First-principles data

1. Au2ZnSiS4 in I-42m: r²SCAN+SOC effective mass of electrons 0.15 m0
2. Rb2CaMgBi2 in P-4m2: r²SCAN+D3(BJ) effective mass of electrons 0.13 m0